Computed values

formula; space group; system; functional; E_vac − E_F [eV]
Sc2Ni2Sn intermetallic; P4/mbm; (201)-oriented surface, no spin; r²SCAN; 3.82